Computed values

r2SCAN + spin-orbit coupling gives CsMo(SO₄)₂ (P3̄, #147) a net spin magnetization of 0.18 T.
r2SCAN + spin-orbit coupling predicts that FeTi₄S₈ (C2/m, #12) has a net spin magnetization of 0.12 T.
r2SCAN + spin-orbit coupling gives RaOsF6 (R-3m) (remark: may be wrong, to judge by measurements) a net spin magnetization of 0.19 T.
r2SCAN + spin-orbit coupling gives Cr₃AlC (Pm3̄m, #221) a net spin magnetization of 1.33 T.
r2SCAN + spin-orbit coupling predicts that ScCo₈ (I4/mmm, #139) has a net spin magnetization of 1.46 T.
r2SCAN + spin-orbit coupling gives V₂MnRh₃ (Cmmm, #65) a net spin magnetization of 0.18 T.
r2SCAN + spin-orbit coupling gives CoNi₂Rh (I4/mmm, #139) a net spin magnetization of 1.16 T.
r2SCAN + spin-orbit coupling predicts that V₄SbS₈ (F4̄3m, #216) has a net spin magnetization of 0.34 T.